| formula | space group | case | functional | remark | result |
|---|---|---|---|---|---|
| BiIn$_{2}$GaS$_{6}$ | P2$_{1}$/m | $\mathrm{V_{S}}$ center, 2e position (0.01, 0.25, 0.78), grown under conditions most conducive to this defect | r2SCAN+rVV10 with HSE06 band edges | further charges may be stable | formation energy with Fermi level at valence band top (charge +2) -1.57 eV; formation energy with Fermi level at valence band top (charge +1) 0.05 eV; formation energy with Fermi level at valence band top (charge 0) 1.29 eV; formation energy with Fermi level at valence band top (charge -1) 3.46 eV; formation energy with Fermi level at valence band top (charge -2) 5.53 eV |
| EuAuCd | Pnma | - | DFT-r2SCAN | - | elastic constant (C11) 79.7 GPa; elastic constant (C12) 47.1 GPa; elastic constant (C13) 36.4 GPa; elastic constant (C22) 83.7 GPa; elastic constant (C23) 52.8 GPa; elastic constant (C33) 93.1 GPa |
| Cd$_{3}$BeSe$_{4}$ | P$\bar{4}$3m | - | DFT-HSE06 | - | calculated least direct gap 2.12 eV; calculated band gap with spin-orbit coupling 1.98 eV |
| La2ScAlS6 | P21/c | - | DFT-r2SCAN | - | shear modulus 38.9 GPa; Young's modulus 101 GPa; Poisson ratio 0.30; density 4.14 g/cm³; hydrostatic bulk modulus 82.8 GPa; universal anisotropy index 0.30 |